{"formula": "BaAl2Te4", "sg": "I422, No. 97", "xc": "PBEsol", "cell volume [Å³]": 476.1, "number of atoms in the cell": 14}
{"formula": "MnVO3", "sg": "Cc, No. 9", "xc": "r2SCAN", "unit cell volume (Z = 4) [Å³]": 201.6}
{"formula": "LiPt3Sn2", "sg": "P6/mmm, No. 191", "xc": "r2SCAN", "conventional cell volume [Å³]": 118.9, "number of atoms in the cell": 6}
{"formula": "Nb3W2Mo2", "sg": "Fmmm, No. 69", "xc": "PET-MAD-S 1.6 (machine-learned potential)", "cell volume [Å³]": 469.8, "number of atoms in the cell": 28}
{"formula": "BeMg3TeS3", "sg": "R3m, No. 160", "xc": "r2SCAN", "unit cell volume (hexagonal axes, 24 atoms) [Å³]": 545.3, "volume per atom [Å³]": 22.72}
{"formula": "ordered Sn0.5Ge0.5O2", "sg": "P21/c, No. 14", "xc": "rigid-ion Morse (force field)", "unit cell volume [Å³]": 127.4, "number of atoms in the cell": 12}
{"formula": "Na2CdPbO4", "sg": "I-42m", "xc": "PBEsol", "unit-cell volume (16 atoms) [Å³]": 264.2}
{"formula": "NaAgH2O2", "sg": "P21212, No. 18", "xc": "PBEsol", "unit cell volume [Å³]": 127.8, "number of formula units Z": 2}
{"formula": "Co3Fe6Ga3O16", "sg": "Pm", "xc": "r2SCAN+U", "unit cell volume [Å³]": 294.3, "number of formula units Z": 1}
{"formula": "RbDySnCl6", "sg": "P312, No. 149", "xc": "r2SCAN+rVV10", "conventional cell volume (9 atoms) [Å³]": 298.7}
{"formula": "TaMo2SnSe8", "sg": "P-6m2, No. 187", "xc": "PBE+D3(BJ)", "cell volume V [Å³]": 255.6, "number of atoms in the cell": 12}
{"formula": "PbAg4Sb2", "sg": "R-3m, No. 166", "xc": "PBE", "volume of the unit cell (hexagonal axes) [Å³]": 495.7, "number of atoms in the cell": 21, "volume per atom [Å³]": 23.60}
{"formula": "In4GaN3As2", "sg": "R3m", "xc": "N12", "unit cell volume (hexagonal axes, 30 atoms) [Å³]": 567.9, "volume per atom [Å³]": 18.93}
{"formula": "Sr3BeN2O", "sg": "P4/mmm, No. 123", "xc": "MACE-MPA-0 (machine-learned potential)", "unit-cell volume (7 atoms) [Å³]": 121.2}
{"formula": "Ti4PtAg", "sg": "P4/mmm, No. 123", "xc": "PBEsol", "unit-cell volume (Z = 1) [Å³]": 97.09, "volume per atom [Å³]": 16.18}
{"formula": "ZnHfN2", "sg": "I-42d, No. 122", "xc": "MACE-MPA-0 (machine-learned potential)", "conventional cell volume [Å³]": 220.0, "number of formula units Z": 4}
{"formula": "BiPO4", "sg": "Pnma", "xc": "r2SCAN", "unit cell volume (Z = 4) [Å³]": 313.0}
{"formula": "RbNb6S8", "sg": "P-3, No. 147", "xc": "r2SCAN", "cell volume (Z = 1) [Å³]": 279.3}
{"formula": "PdTe5", "sg": "P2/m, No. 10", "xc": "HSE06", "unit cell volume (6 atoms) [Å³]": 174.9}
{"formula": "KTl2MoF6", "sg": "Fm-3m, No. 225", "xc": "r2SCAN+U", "volume of the unit cell [Å³]": 742.4, "number of atoms in the cell": 40, "volume per atom [Å³]": 18.56}
{"formula": "InB3As4", "sg": "P-4m2, No. 115", "xc": "r2SCAN", "volume of the unit cell [Å³]": 134.0, "number of atoms in the cell": 8, "volume per atom [Å³]": 16.75}
{"formula": "Al2TeS4", "sg": "C2/m, No. 12", "xc": "HSE06+D3", "volume of the conventional unit cell [Å³]": 339.2, "number of atoms in the cell": 14}
{"formula": "BiS2", "sg": "C2/m, No. 12", "xc": "optB86b-vdW", "cell volume [Å³]": 572.6, "number of formula units Z": 8}
{"formula": "TaNbO4", "sg": "Pmmm, No. 47", "xc": "LDA", "unit cell volume [Å³]": 137.0, "number of formula units Z": 2}
{"formula": "MgAl2S4", "sg": "R-3m, No. 166", "xc": "vdW-DF3-opt2", "unit cell volume (hexagonal axes) [Å³]": 432.5, "number of atoms in the cell": 21}
{"formula": "CaTa2Ni4", "sg": "I4/mmm", "xc": "r2SCAN", "volume of the unit cell (Z = 2) [Å³]": 213.6}
{"formula": "C22H25Br2NO2S2Sn", "sg": "P-1", "xc": "rVV10", "unit cell volume [Å³]": 1245, "number of atoms in the cell": 110, "volume per atom [Å³]": 11.32}
{"formula": "Ga2NAs", "sg": "P3m1, No. 156", "xc": "PBEsol", "conventional cell volume (4 atoms) [Å³]": 66.52}
{"formula": "As2Se2S", "sg": "P21/m, No. 11", "xc": "r2SCAN+rVV10", "unit cell volume [Å³]": 242.0, "number of formula units Z": 2}
{"formula": "1T-PtS2", "sg": "P-3m1", "xc": "r2SCAN+rVV10", "unit cell volume [Å³]": 56.04, "number of formula units Z": 1, "volume per atom [Å³]": 18.68}
{"formula": "BaPdO2", "sg": "P4/mmm, No. 123", "xc": "LDA", "volume of the conventional unit cell [Å³]": 60.65, "number of atoms in the cell": 4}
{"formula": "Hf3Si2", "sg": "P4/mbm", "xc": "r2SCAN", "volume of the unit cell [Å³]": 179.3, "number of formula units Z": 2}